{"compound": "Al3Ga2BiAs6", "space_group": "P3m1", "method": "HSE06", "volume of the unit cell [Å³]": 296.8, "number of atoms in the cell": 12}
{"compound": "GeSi5", "space_group": "I-4m2", "method": "PET-OMat-S (machine-learned potential)", "unit-cell volume [Å³]": 250.6, "number of formula units Z": 2}
{"compound": "MoTiP", "space_group": "P-62m", "method": "r²SCAN", "cell volume V [Å³]": 128.4, "number of atoms in the cell": 9}
{"compound": "TiBaAg2S4", "space_group": "Fddd", "method": "PBE", "cell volume V (64 atoms) [Å³]": 1545}